compound, space group, functional, average DOS within approximately ±0.2 eV of the Fermi level [states/eV per atom]
Mg3VRh4, R-3m, HSE06 hybrid DFT, 0.394